Computed values

## SnRh2Y (I4/mmm, tetragonal)
r²SCAN results
electronic DOS at the Fermi energy: 0.34 per eV per atom